Computed values

## KLi2PbF8 [#2]
r²SCAN results
mean Bader charge (K): 0.92 e
mean Bader charge (Li): 0.92 e
mean Bader charge (Pb): 2.51 e
mean Bader charge (F): -0.66 e

## Ca2Pt3O8 [R-3m], Y on Ca's site
r2SCAN with HSE06 band edges results
remark: further charges may be stable
zero phonon line (hole capture at charge 0): 1.96 eV
relaxation energy (hole capture at charge 0): 0.94 eV
mean phonon energy (hole capture at charge 0): 44 meV
lower bound on the Huang Rhys factor (hole capture at charge 0): 21.2
classical barrier to nonradiative capture (hole capture at charge 0): 0.28 eV
emission peak if radiative (hole capture at charge 0): 1.02 eV

## Ba2AgAs [#160]
PBEsol results
elastic constant C13: 14.86 GPa
elastic constant C33: 33.51 GPa
elastic constant C44: 13.56 GPa
Poisson's ratio (Hill average): 0.290
longitudinal speed of sound in a polycrystal: 2.743 km/s
transverse speed of sound in a polycrystal: 1.491 km/s

## Ca2MgNiGa6 [#164]
r²SCAN results
unscreened plasma energy of free electrons: 4.75 eV
least unscreened plasma energy over polarisations: 4.04 eV
lowest plasmon: 13.04 eV
plasmonic quality −ε1/ε2 at 633 nm: 0.15
sunlight absorbed by an opaque piece: 37 %
daylight through a 10 nm film: 24 %